First-principles data

triclinic Ni2RhPt8 (P-1) was studied in r2SCAN, where its N(E_F) equals 1.10 per eV per atom.
Within r2SCAN+U+rVV10, trigonal Tl3AgMn2Cl9 (P-3m1) is found to have a N(E_F) of 0.13 per eV per atom.
monoclinic Mg2Pd4Au3 (C2/m) was studied in r2SCAN, where its N(E_F) equals 0.27 per eV per atom.
Within r2SCAN, tetragonal Mg2NiIn8 (P4/mmm) is found to have a N(E_F) of 0.41 per eV per atom.
Within r2SCAN, monoclinic ScCo2Si3 (C2/m) is found to have a N(E_F) of 0.28 per eV per atom.
Within r2SCAN, orthorhombic V2IrPd (Pmmn) is found to have a N(E_F) of 0.67 per eV per atom.
orthorhombic CaCu2ZnGa (Imm2) was studied in r2SCAN, where its N(E_F) equals 0.42 per eV per atom.
Within r2SCAN, La2Pd3PtAl2 (P3m1) is found to have a N(E_F) of 0.49 per eV per atom.
Within r2SCAN, tetragonal Hf3Fe2Au (P4/mmm) is found to have a N(E_F) of 0.56 per eV per atom.
Sc3ZrSn2 (P-4m2) was studied in r2SCAN, where its N(E_F) equals 0.27 per eV per atom.
tetragonal Mg2HfPt9 (P4/mmm) was studied in r2SCAN, where its N(E_F) equals 0.73 per eV per atom.
orthorhombic CrRh6Zn5 (Cmmm) was studied in r2SCAN, where its N(E_F) equals 0.46 per eV per atom.
Within r2SCAN+rVV10, La6PdTe2 (P-62m) is found to have a N(E_F) of 0.81 per eV per atom.
Within r2SCAN, hexagonal DyPt2In (P63/mmc) is found to have a N(E_F) of 0.53 per eV per atom.
monoclinic AgZn3Ga4 (C2/m) was studied in r2SCAN, where its N(E_F) equals 0.28 per eV per atom.
rhombohedral Ag3NpCl8 (R-3m) was studied in r2SCAN+rVV10, where its N(E_F) equals 0.69 per eV per atom.